First-principles data

Q: What does GGA-PBEsol give for zincblende BeSe (uniaxial strain ε = +0.75% along [111])?
A: The total energy per atom referenced to zero strain is 0.431 meV atom⁻¹ and the uniaxial tensile stress (negative in compression) is 1.163 GPa.

Task: estimate the SevenNet-l3i5 (machine-learned potential) result for breithauptite (NiSb) (space group P6₃/mmc, hexagonal) ([0001] axis strained by +3%, remaining dimensions unchanged).
Answer: softest optical mode frequency at q = 0 (negative if unstable) 102.3 cm^-1

Q: What does a learned potential, quasi-harmonic to first order, on a structure that the potential relaxed and DFT didn't give for lutetium iron boride (LuFe₂B₆) (space group Immm, orthorhombic)?
A: The average linear thermal expansion coefficient at 300 K (machine-learning potential) is 6.8 ppm/°C, the average linear CTE (300–1000 K, MLIP) is 8.8 ppm/°C, the thermodynamic Grüneisen parameter at 300 K computed with a machine-learned interatomic potential is 1.49, the α_V K_T (300 K, ML potential) is 4.64 MPa/K, the α_a(300 K) from a machine-learned interatomic potential is 3.6 ppm/°C and the linear thermal expansion coefficient along the b axis at 300 K from a machine-learned potential is 11.5 ppm/°C.

Task: estimate the HSE06 hybrid DFT result for GaCuGe₂P₄ (space group I4̄, tetragonal).
Answer: calculated band gap 1.4 eV